First-principles data

| Compound | Symmetry | Case | Functional | Work function [eV] |
|---|---|---|---|---|
| Sr2Pd4As3 | I-4m2 | (100) surface, 8.5 Å film | DFT (LDA) | 4.14 |